DFT results

formula  symmetry  case  functional  surface electron affinity [eV]
Br2 Hg2 S2 Sn1 (1 0 $\bar{2}$)  P2$_{1}$/c, monoclinic  terminated by S over Hg, S and Sn, from the bulk band edges  r2SCAN+rVV10  3.46